Simulation summary

| Compound | Symmetry | Method | Remark | Result |
|---|---|---|---|---|
| K2SnHfTe2Se2 | P2/m | SevenNet-l3i5 (machine-learned potential) | - | cell volume 257.0 Å³; number of atoms in the cell 8; volume per atom 32.13 Å³ |
| Hf3RuCd2 | P4/mmm | PET-OMat-S (machine-learned potential) | - | volume of the unit cell (6 atoms) 120.0 Å³; volume per atom 19.99 Å³ |
| C20H28Se4 | P-1 | rVV10 | - | unit cell volume (Z = 1) 509.9 Å³ |
| In6Ga6As2PSb9 | P1 | PET-MAD-S 1.6+D3(BJ) (machine-learned potential) | - | unit cell volume (Z = 1) 707.0 Å³ |
| SrPtSn2Sb | I4mm | r²SCAN | - | conventional cell volume 266.6 Å³; number of atoms in the cell 10; volume per atom 26.66 Å³ |
| CoSbO3 | R-3 | r2SCAN+U+rVV10 | - | cell volume V (hexagonal axes) 784.8 Å³; number of formula units Z 12; volume per atom 13.08 Å³ |
| ZnO | - | Tersoff (force field) | - | unit cell volume (4 atoms) 47.17 Å³ |
| Y3Pt7Ag2 | R-3m | r²SCAN | - | unit cell volume (hexagonal axes, 36 atoms) 673.2 Å³; volume per atom 18.70 Å³ |
| Sr2SnO4 | Cmce | r2SCAN+D3(BJ) | - | cell volume V (Z = 4) 412.0 Å³ |
| Al4N3As | Cm | r²SCAN | - | cell volume (Z = 2) 208.2 Å³ |
| Ca2SbBr | P4/mmm | r²SCAN | - | volume of the unit cell (4 atoms) 123.8 Å³ |
| alpha-ThSi2-type LaSi2 | - | GGA-PBEsol | - | unit cell volume (Z = 4) 252.1 Å³ |
| Rb2HgBr2F2 | I4/mmm | r2SCAN+rVV10 | - | unit-cell volume (14 atoms) 362.0 Å³ |
| Mo2Ga2C | P63/mmc | r²SCAN | - | unit cell volume (Z = 2) 144.5 Å³ |
| UPtSb | P63/mmc | GGA-PBEsol | doubtful: this method may have relaxed the cell to another structure than the given one | volume of the unit cell 118.9 Å³; number of atoms in the cell 6 |
| Ca3SnO4 | P21/m | r²SCAN | - | volume of the conventional unit cell (Z = 6) 745.4 Å³ |
| LaYGa3 | Cmcm | r²SCAN | - | volume of the conventional unit cell 479.2 Å³; number of atoms in the cell 20 |
| La2Pt2Ag | Cmmm | MACE-MPA-0 (machine-learned potential) | - | unit-cell volume (Z = 2) 253.9 Å³ |
| Pb2ZrTiO6 | I4mm | r2SCANh | - | unit cell volume (20 atoms) 269.8 Å³ |
| Sr2Hg4AlInSi2 | C2 | HSE12 | - | unit cell volume 479.8 Å³; number of formula units Z 2 |
| ZnGa2O4 spinel | - | r²SCAN | - | cell volume V (Z = 8) 579.6 Å³; volume per atom 10.35 Å³ |
| TaTe3 | Cmcm | r2SCAN+rVV10 | - | cell volume V 431.7 Å³; number of atoms in the cell 16 |
| Zr2Si | I4/mmm | GGA-PBEsol | - | unit cell volume 227.3 Å³; number of atoms in the cell 12 |
| Rb3PaV2Te6 | C2/m | r2SCAN+rVV10 | - | unit cell volume (Z = 2) 794.2 Å³ |